Compound	Symmetry	Functional	ΔE<sub>hydrolysis</sub> (to H<sub>2</sub>S) [eV per H₂O]
Lu<sub>2</sub>MgS<sub>4</sub>	Fd-3m	r2SCAN+rVV10	-0.64